Calculated properties

According to r2SCAN+rVV10, HgAgTl₂Cl₆ [C2/m] has a unit cell volume (20 atoms) of 550.8 Å³ and a volume per atom of 27.54 Å³.

At the r2SCAN meta-GGA level, Sc3NiB7 [Cmcm] shows a unit cell volume (44 atoms) of 430.3 Å³ and a volume per atom of 9.780 Å³.

According to GFN1-xTB (tight binding), SnSi₅ [P3m1] has a unit cell volume of 140.5 Å³ and a number of formula units Z of 1.

At the r2SCAN+rVV10 level, dimolybdenum carbide [P-31m] shows a unit cell volume (9 atoms) of 111.3 Å³ and a volume per atom of 12.37 Å³.

At the r2SCAN+rVV10 level, alpha-GeSe [Pnma] shows a unit cell volume (Z = 4) of 187.6 Å³.

At the HSE06 hybrid DFT level, Ru₂Mg₂P [P4/mbm] shows a unit cell volume of 154.3 Å³, a number of atoms in the cell of 10 and a volume per atom of 15.43 Å³.

At the PBE+D4 level, AlBP₂ [P-3m1] shows a unit cell volume of 113.6 Å³ and a number of atoms in the cell of 8.

At the PET-MAD-S 1.6 (machine-learned potential) level, RhAsS [P2₁3] shows a unit cell volume (Z = 4) of 196.0 Å³.

At the DFT (PBEsol) level, TiVHfN₃ [P3m1] shows a unit cell volume of 58.38 Å³ and a number of formula units Z of 1.

At the r2SCAN meta-GGA level, Y2O2Se [P-3m1] shows a unit cell volume of 86.55 Å³ and a number of atoms in the cell of 5.

According to r2SCAN meta-GGA, WTiC [P4/nmm] has a unit cell volume (6 atoms) of 75.42 Å³.

According to SOGGA11, Al₉Rh₂Cu₄ [R3] has a unit cell volume (hexagonal axes) of 703.9 Å³ and a number of formula units Z of 3.

At the PBE+D3(BJ) level, Sn4S5Se3 [Cm] shows a unit cell volume of 567.9 Å³ and a number of formula units Z of 2.

At the DFT (PBEsol) level, Mg₃Pt₂ [P-3m1] shows a unit cell volume of 91.23 Å³ and a number of atoms in the cell of 5.

At the DFT (PBEsol) level, In₂ZnIr₃ [P-3m1] shows a unit cell volume (6 atoms) of 93.12 Å³.

At the r2SCAN meta-GGA level, GeSiO₄ [Cmmm] shows a unit cell volume of 102.6 Å³ and a number of formula units Z of 2.

According to DFT (PBEsol), Zr₃Ba₂O₈ [C2/m] has a unit cell volume of 423.7 Å³, a number of formula units Z of 2 and a volume per atom of 16.30 Å³.

At the HSE06 hybrid DFT level, PtAuMoTa [Pmmm] shows a unit cell volume (4 atoms) of 63.89 Å³ and a volume per atom of 15.97 Å³.

According to rev-vdW-DF2, WNbSe₄ [P-6m2] has a unit cell volume of 127.6 Å³ and a number of formula units Z of 1.

At the MACE-MPA-0 (machine-learned potential) level, sodium zinc antimonide [P4/nmm] shows a unit cell volume of 152.0 Å³, a number of formula units Z of 2 and a volume per atom of 25.33 Å³.

At the SevenNet-l3i5 (machine-learned potential) level, Au₆RbCsSe₄ [Cm] shows a unit cell volume of 641.2 Å³, a number of formula units Z of 2 and a volume per atom of 26.72 Å³.

At the MACE-MPA-0 (machine-learned potential) level, rutile molybdenum dioxide shows a unit cell volume (Z = 2) of 73.19 Å³.

According to r2SCAN meta-GGA, Pd₉V₂Hf [P4/mmm] has a unit cell volume (12 atoms) of 180.4 Å³.

At the rev-vdW-DF2 level, beryllium [P6₃/mmc] shows a unit cell volume of 15.87 Å³ and a number of atoms in the cell of 2.

At the WC level, sodium indate [R-3m] shows a unit cell volume (hexagonal axes) of 183.0 Å³ and a number of atoms in the cell of 12.

At the r2SCAN meta-GGA level, KReF6 [R-3m] shows a unit cell volume (hexagonal axes) of 360.2 Å³, a number of atoms in the cell of 24 and a volume per atom of 15.01 Å³.

According to r2SCAN+rVV10, PbIn₂CdP₄ [I-4] has a unit cell volume of 417.0 Å³ and a number of formula units Z of 2.

According to PET-OMAD-S (machine-learned potential), AgCu2Ga [P-6m2] has a unit cell volume (Z = 1) of 55.03 Å³.

According to HISS+SOC, ZnIr₂Si [P4/mmm] has a unit cell volume (Z = 1) of 52.54 Å³.

According to r2SCAN+U+rVV10, CuCaSrO₂I₂ [I4mm] has a unit cell volume of 308.7 Å³ and a number of formula units Z of 2.

According to r2SCAN meta-GGA, Cd₂MgTe₃ [Imm2] has a unit cell volume (12 atoms) of 416.6 Å³.

According to MS0, Al₃CuNiPdY₃ [P-6] has a unit cell volume (Z = 1) of 171.0 Å³ and a volume per atom of 19.00 Å³.